First-principles data

Calculations on InGa2P2As (Cm) with DFT-r2SCAN yield a unit-cell volume of 273.2 Å³, a number of atoms in the cell of 12 and a volume per atom of 22.76 Å³.
With DFT-HSE06, we obtain for Sr₂IrBiO₆ (P1̄, No. 2) (remark: not the ground state; doubtful) a unit-cell volume of 143.2 Å³ and a number of atoms in the cell of 10.